Calculated properties

| Formula | Symmetry | Case | Method | Remark | Result |
|---|---|---|---|---|---|
| lanthanum gadolinium hafnium oxide La$_3$GdHf$_4$O$_{14}$ | R-3m | - | r2SCAN meta-GGA | - | net magnetic moment 0.32 μB per atom |
| Hf3Zr4Co2 | C2/m | - | r2SCAN meta-GGA | - | interband ε2 (3 eV) 16; interband ε2 (5 eV) 8.2 |
| L12 VIr$_3$ | - | - | r2SCAN meta-GGA | - | wavelength (dip in reflectance) 610 nm; reflectance (dip in reflectance) 65 % |
| intermetallic Fe$_2$NiPd$_9$ | P4/mmm | - | r2SCAN meta-GGA | - | nearest neighbours (Fe–Pd) 2.69 Å; nearest neighbours (Ni–Pd) 2.72 Å; nearest neighbours (Pd–Pd) 2.72 Å |
| Ba$_8$Sb$_5$H | I-4 | - | r2SCAN+rVV10 | - | mean Bader charge (Ba) 1.26 e; mean Bader charge (Sb) -1.86 e; mean Bader charge (H) -0.80 e |
| indium aluminum arsenide In$_3$AlAs$_4$ | P-43m | at T = 300 K | r2SCAN+rVV10 | - | frequency below which heat is carried (50%) 39 cm-1; frequency below which heat is carried (90%) 84 cm-1 |
| intermetallic VMnNiPt(100) surface | Pmmm | top layer VPt, then MnNi | r2SCAN meta-GGA | - | work function 4.48 eV |
| PdGa2S4 | C2/m | on the lattice of FeGa2S4 | rVV10 | - | lowest optical phonon at the zone centre (negative if imaginary) 35.32 cm⁻¹ |
| intermetallic ScNb$_5$ | Cmmm | - | r2SCAN meta-GGA | - | resistivity times mean free path along worst axis 12.3 ×10⁻¹⁶ Ω m² |
| intermetallic BaMgRh | P4/nmm | - | r2SCAN meta-GGA | - | interband ε2 (0.5 eV) 40; interband ε2 (0.75 eV) 19; interband ε2 (1 eV) 18; interband ε2 (1.25 eV) 18; interband ε2 (1.5 eV) 19; interband ε2 (2 eV) 18 |
| ZnNiMnTe3 | P21/m | - | r2SCAN+rVV10 | - | formation energy -0.36 eV per atom |
| intermetallic Sc$_2$Rh$_4$InAl | P4/mmm | - | DFT (PBEsol) | - | volume 15.3 Å³ per atom |
| cesium chromium fluoride CsCrF$_6$ | R-3m | - | r2SCAN+U | - | electron mass (in the ab plane) 16 m_e; electron mass (along c) 20 m_e |
| TaPt3 | P4/mmm | - | EAM (force field) | doubtful: it relaxed to a cell whose proportions differ from the given one's by over 8% | bulk modulus 203 GPa |
| FeRu5Al4 | P4/mmm | - | r2SCAN meta-GGA | - | largest spin moment within a sphere 3.07 μB |
| La2Rh4PdAs3 | P-4m2 | - | r2SCAN meta-GGA | - | formation energy -0.94 eV per atom |
| iron germanide FeGe$_3$ | P-1 | - | r2SCAN meta-GGA | - | shear modulus 45 GPa |
| lanthanum rhodium silver carbide La$_6$RhAg$_2$C | P2$_1$/c | - | r2SCAN meta-GGA | - | mean Bader charge (La) 1.20 e; mean Bader charge (Rh) -1.74 e; mean Bader charge (Ag) -1.71 e; mean Bader charge (C) -2.03 e |
| C$_{22}$H$_{12}$Te$_4$ | P-1 | - | DFT-LDA | - | mean electron effective mass 1.47 electron masses |
| Pr2Cu2O5 | Pbam | - | r2SCAN meta-GGA | - | rms displacement at 298 K (O, a) 0.096 Å; rms displacement at 298 K (O, b) 0.095 Å; rms displacement at 298 K (O, c) 0.083 Å |
| intermetallic Ba$_2$AuIn$_3$ | Cm | +3% equibiaxial strain in (001) | r2SCAN meta-GGA | - | lowest optical phonon at the zone centre (negative if imaginary) 25.06 cm⁻¹ |
| Ti2Mn4Zn3C3 | C2/c | - | r2SCAN meta-GGA | - | nearest neighbours (Mn–C) 1.99 Å; nearest neighbours (Ti–C) 2.09 Å; nearest neighbours (Zn–Zn) 2.58 Å |
| yttrium iridium platinum silicide YIrPtSi$_2$ | P4/nmm | (100) face, slab thickness = 10.2 Å | optB88-vdW | - | work function 4.62 eV |
| sodium actinium neptunium chloride Na$_2$AcNpCl$_8$ | P2/m | - | r2SCAN+rVV10 | - | mean electron effective mass 13.00 electron masses |
| intermetallic La$_2$Zn$_7$Ga | P-4m2 | - | DFT (PBEsol) | - | density of states within about 0.4 eV of the Fermi level 0.586 states/eV per atom |
| intermetallic SrMg$_3$Zn$_2$ | P6/mmm | - | r2SCAN meta-GGA | - | states at the Fermi level per eV per atom of its element (Sr 4d) 0.80; states at the Fermi level per eV per atom of its element (Zn 3d) 0.004 |
| ScSi on a Si(001) substrate | - | - | r2SCAN meta-GGA | - | interface energy 1.07 J/m² |
| Ga3AlN4 | Amm2 | - | r2SCAN meta-GGA | - | volume 11.2 Å³ per atom |
| intermetallic MgTiCu$_4$Zn$_2$ | P4/mmm | - | r2SCAN meta-GGA | metallic, and in good metals electrons carry most of the heat | bulk over shear modulus 2.56; longitudinal sound speed 5.03 km/s; transverse sound speed 2.55 km/s; mean sound speed 2.86 km/s; Debye temperature 358 K; minimum lattice thermal conductivity 1.0 W/(m K) |
| cubic CaSe(100)/tetragonal AlInAs$_2$(100) [zincblende (110)], lattice match 2 | - | - | r2SCAN+rVV10 | - | work of separation 0.332 J/m²; shortest distance across 2.58 Å; interface dipole -1.01 eV |
| Ba$_4$AuAsO | Cmcm | - | r2SCAN+rVV10 | - | states at the Fermi level 0.32 per eV per atom |
| Ca$_2$TeSe | R-3m | - | r2SCAN+rVV10 | - | net magnetic moment 0.00 μB per atom |